Task: estimate the r2SCAN result for hexagonal Al1 Co3 Y2 in P6$_3$/mmc.
Answer: total magnetic moment per atom 0.7 μ_B/atom

Task: estimate the r2SCAN result for hexagonal Li$_3$Sb.
Answer: Fröhlich coupling constant α for electrons 0.559, conduction-band polaron binding energy 20 meV, electron-polaron mass m$_{pol}$ 0.33 m_e, hole Fröhlich parameter α$_h$ 0.892, binding energy of the hole polaron 32 meV and hole polaron effective mass 1.0 m_e

Task: estimate the HSE06 result for the Ta-Ca pair ($\mathrm{Ta_{Hf}}$–$\mathrm{Ca_{Hf}}$) in baddeleyite-type HfO$_2$ (remark: the host may rearrange around Ca_Hf–Ta_Hf(+1); the host may rearrange around Ca_Hf(0)).
Answer: E$_b$ for Fermi level at the host's own trapped hole's level (positive = bound) 0.12 eV

Task: estimate the r2SCAN result for trigonal In2 Sn2 Sr1 in P-3m1.
Answer: 11 component of the elastic stiffness tensor in Voigt notation 67.2 GPa, 12 component of the elastic stiffness tensor in Voigt notation 35.8 GPa, 13 component of the elastic stiffness tensor in Voigt notation 21.9 GPa, 33 component of the elastic stiffness tensor in Voigt notation 55.0 GPa, 44 component of the elastic stiffness tensor in Voigt notation 2.2 GPa and 14 component of the elastic stiffness tensor in Voigt notation -3.1 GPa

Task: estimate the r2SCAN+SOC result for monoclinic Al2 Ga1 Te3 in C2/m.
Answer: spin splitting ΔE$_{VB}$ 0.00 meV, valence-band spin-splitting coefficient α 0.00 eV Å, conduction-band spin splitting 0.00 meV and spin-splitting parameter α of the conduction band 0.00 eV Å

Task: estimate the HSE06+SOC result for holes in hexagonal B3 H18 Li1 Mg1 N2 in P6$_3$/m (remark: The holes are so heavy that they may hop rather than move in bands, which the calculation assumes).
Answer: Seebeck coefficient at 900 K and a carrier concentration of 1e+18 cm⁻³ 856 μV K⁻¹, Seebeck coefficient at 900 K and a carrier concentration of 1e+19 cm⁻³ 658 μV K⁻¹, Seebeck coefficient at 900 K and a carrier concentration of 1e+20 cm⁻³ 460 μV K⁻¹ and Seebeck coefficient at 900 K and a carrier concentration of 1e+21 cm⁻³ 264 μV K⁻¹

Task: estimate the HSE06 result for a neutral Zn vacancy (site 6 of 7) in Zn7S2Se5 in Cm (42-atom cell) (remark: doubtful: the moment doesn't fit the electron count, so bands are partly filled on this k-mesh).
Answer: calculated max. energy gap near E$_F$ 2.327 eV, calculated highest occupied to lowest unoccupied eigenvalue gap 0.000 eV, total spin magnetic moment of the cell 0.999 Bohr magnetons and largest on-site spin moment 0.301 Bohr magnetons

Task: estimate the r2SCAN result for La2MgRhO6 in P21/c.
Answer: E$_{hull}$ 0.0 meV atom⁻¹, E$_{coh}$ 6.00 eV atom⁻¹ and density ρ 6.76 g/cm³

Q: What does QSGW give for tetragonal Al2 Cd1 O4 in P-42m?
A: The calculated direct gap E$_g$,dir is 6.212 eV.

Task: estimate the PBEsol result for a neutral Pd-on-Ga antisite defect in tetragonal Al1 Ga4 Pd1 in I4/mcm (24-atom cell, from the pure elements).
Answer: formation energy -0.6 eV

Q: What does r2SCAN give for monoclinic K1 Li2 O7 Pu2 in C2/m?
A: The electron effective mass along [010] is 1.5 m_e and the electron effective mass along [001] is 30 m_e.

Q: What does r2SCAN give for ScRh3B4 in P63/m?
A: The 3d-projected local density of states at the Fermi level per eV per scandium atom is 0.18, the 4d-projected local density of states at the Fermi level per eV per rhodium atom is 0.14 and the 2p-projected local density of states at the Fermi level per eV per boron atom is 0.066.

Q: What does r2SCAN give for tetragonal Al1 Ga1 S4 Zn1 in I-4?
A: The shear modulus is 31 GPa and the Young's modulus is 78 GPa.

Q: What does r2SCAN+rVV10+SOC give for cubic Bi1 In4 Sb3 Sn4 in P-43m (remark: doubtful: the cell and its end members may not have kept one structure)?
A: The energy of mixing ΔE$_{mix}$ (reference states: InSnBi and InSnSb, both in space group F-43m) is -2.016 meV atom⁻¹.

Q: What does HSEsol give for cubic Al1 Ge1 Ni1 in F-43m (+2.4% uniaxial strain along [110], other dimensions held)?
A: The density of states within about 0.2 eV of the Fermi energy is 0.269 states/eV per atom, the average v$_F$ is 11.08 10⁵ m/s, the strain-induced change in total energy is 5.368 meV atom⁻¹ and the uniaxial stress (+ tensile, − compressive) is 5.204 GPa.

Q: What does r2SCAN give for Pt2MnSi in Cmcm?
A: The cell volume per atom is 15 Å³/atom.